At the r2SCAN with HSE06 band edges level, a Cu interstitial in chalcopyrite GaCuSe<sub>2</sub> shows a donor level (+1/0) above E<sub>v</sub> of 1.34 eV and a donor ionization energy (+1/0) of 0.01 eV.